Cd2B5O9I·H2O (P1) by DFT (PBEsol) → density 4.45 g/cm³
cubic Y₄Pt₃ (I4̄3d) by r2SCAN meta-GGA → density 9.44 g/cm³, cohesive energy 5.95 eV/atom, states at Fermi level 0.407 per eV per atom
tetragonal BaAg₂Ge₂ (I4/mmm) by DFT (PBEsol) → density 7.48 g/cm³, states at Fermi level 0.35 per eV per atom
orthorhombic Na₂GeS₃ (Cmc2₁) by r2SCAN+rVV10 → density 2.42 g/cm³, energy above competing phases 32 meV/atom, cohesive energy 3.56 eV/atom [measured: Na2GeS3 (monoclinic, P21/c): density = 2.51 g/cm³]
monoclinic LaBi₂O₃Cl₃ (P2₁/m) by r2SCAN+D4 → density 6.91 g/cm³
tetragonal Rb₂MnBr₄ (I4/mmm) by r2SCAN+U+rVV10 → density 3.81 g/cm³, energy above competing phases 9 meV/atom
orthorhombic Er₂Au (Pnma) by r2SCAN meta-GGA → density 11.73 g/cm³, states at Fermi level 0.78 per eV per atom
rhombohedral NaSiBO₄ (R3c) by r2SCAN+rVV10 → density 2.25 g/cm³, energy above competing phases 101 meV/atom, cohesive energy 6.04 eV/atom